compound  symmetry  theory  states at the Fermi level [per eV per atom]
MgGa<sub>2</sub>  Pbam, #55  r2SCAN meta-GGA  0.26
Cu<sub>2</sub>HfIn  Fm-3m, #225  r2SCAN meta-GGA  0.30
MoMnGaC  P6<sub>3</sub>mc, #186  r2SCAN meta-GGA  0.44
Ni<sub>12</sub>Sn<sub>3</sub>Si  P4/mmm, #123  r2SCAN meta-GGA  0.39
Hf<sub>5</sub>ZrCo<sub>6</sub>  Immm, #71  r2SCAN meta-GGA  0.41
Sc<sub>5</sub>CoAu<sub>4</sub>  P4/mmm, #123  r2SCAN meta-GGA  0.59
CaMg<sub>11</sub>Al  C2/m, #12  r2SCAN meta-GGA  0.39
Ti2Co3Ga  P-3m1  r2SCAN meta-GGA  0.32
La2Ni4In5  Fmmm  r2SCAN meta-GGA  0.66
YGaBr  P-3m1, #164  r2SCAN+rVV10  0.18
Ti3GeC  Cmcm  r2SCAN meta-GGA  0.61
La<sub>2</sub>Pd<sub>5</sub>Ga<sub>3</sub>  Ibam, #72  r2SCAN meta-GGA  0.54
Ba<sub>2</sub>GaAmSe<sub>5</sub>  P-1, #2  r2SCAN+rVV10  0.21
Ca<sub>2</sub>MgIn<sub>2</sub>  C2/m, #12  r2SCAN meta-GGA  0.52
Y<sub>5</sub>Pd<sub>6</sub>  Cmmm, #65  r2SCAN meta-GGA  0.63
Sr2AuIn6  P-3m1  r2SCAN meta-GGA  0.45
TiRuIrPt  Pmmm, #47  r2SCAN meta-GGA  0.78
Ca<sub>3</sub>LaY<sub>2</sub>Te<sub>6</sub>  C2/m, #12  r2SCAN+rVV10  0.44
Ca<sub>2</sub>Ni<sub>3</sub>SnGe  Pmma, #51  r2SCAN meta-GGA  0.53
Ag<sub>9</sub>Ge<sub>2</sub>O<sub>8</sub>I  C2/m, #12  r2SCAN meta-GGA  0.043
YPtIn  P-62m  r2SCAN meta-GGA  0.82
La2NiRh3Sb4  P-4m2  r2SCAN meta-GGA  0.62
CsPa<sub>2</sub>O<sub>6</sub>  Fd-3m, #227  r2SCAN meta-GGA  0.58
C15b Laves phase CaMgNi<sub>4</sub>  -  r2SCAN meta-GGA  0.71
Zr<sub>3</sub>NbO  Pm-3m, #221  r2SCAN meta-GGA  0.54
ZrCoCuAl  F-43m, #216  r2SCAN meta-GGA  0.31
Mg<sub>2</sub>ZrRh<sub>4</sub>Ge  P4/mmm, #123  r2SCAN meta-GGA  0.24
HfMo<sub>2</sub>  P6<sub>3</sub>/mmc, #194  r2SCAN meta-GGA  0.55
MoCo2Zn2  Cmmm  r2SCAN meta-GGA  0.49
Nb<sub>3</sub>WMo<sub>8</sub>  Immm, #71  r2SCAN meta-GGA  0.50
Ba2SrCaAu  P4/mmm  r2SCAN meta-GGA  0.76
Sr<sub>3</sub>Rh<sub>2</sub>Au<sub>2</sub>Ge<sub>4</sub>  Immm, #71  r2SCAN meta-GGA  0.36